Calculated properties

| compound | symmetry | theory | remark | result |
|---|---|---|---|---|
| Ca3Be2Cu2As4 | P-3m1 | PBEsol | - | cell volume (Z = 1) 204.5 Å³ |
| rhombohedral Ga3Al2As5 | R3m, rhombohedral | PBEsol | - | volume of the unit cell (hexagonal axes, 30 atoms) 682.2 Å³ |
| rhombohedral SrCaC2O6 | R-3, rhombohedral | PBEsol | - | unit cell volume (hexagonal axes) 395.2 Å³; number of formula units Z 3 |
| C15 Laves phase CeIr2 | - | r2SCAN | - | cell volume V (24 atoms) 436.1 Å³ |
| cubic FeIr7 | Fm-3m, cubic | PBEsol | not the ground state | conventional cell volume (32 atoms) 441.4 Å³ |
| orthorhombic Mg7ZnO8 | Cmmm, orthorhombic | r2SCAN | - | unit cell volume (32 atoms) 297.6 Å³; volume per atom 9.300 Å³ |
| monoclinic ScAsTe3 | P21/m, monoclinic | r2SCAN+rVV10 | - | cell volume V (10 atoms) 300.7 Å³ |
| monoclinic Y2Ag3SnS6 | C2/m, monoclinic | r2SCAN | - | unit cell volume 510.0 Å³; number of atoms in the cell 24 |